First-principles data

Task: estimate the DFT (PBEsol) result for AlSiP (P3m1).
Answer: conventional cell volume 123.0 Å³ and number of formula units Z 2

Task: estimate the DFT (PBEsol) result for 2H-silver gallium oxide.
Answer: conventional cell volume 95.44 Å³ and number of atoms in the cell 8

Task: estimate the DFT (PBE) result for V3Pt (P4/mmm).
Answer: conventional cell volume 55.76 Å³ and number of atoms in the cell 4

Q: What does PET-MAD-S 1.6 (machine-learned potential) give for Ca5SeS3Te (Cm)?
A: The conventional cell volume is 512.0 Å³, the number of formula units Z is 2 and the volume per atom is 25.60 Å³.

Task: estimate the r2SCAN meta-GGA result for MoRu6Co3 (P3m1).
Answer: conventional cell volume (10 atoms) 130.6 Å³

Q: What does r2SCAN meta-GGA give for GeC3Cl (R32)?
A: The conventional cell volume (hexagonal axes) is 549.6 Å³ and the number of atoms in the cell is 30.

Q: What does MACE-MPA-0 (machine-learned potential) give for Zr3NbN4 (P4/mmm)?
A: The conventional cell volume (Z = 1) is 95.63 Å³.

Q: What does DFT (PBE) give for NaPt3Al (P6/mmm)?
A: The conventional cell volume (Z = 2) is 175.4 Å³.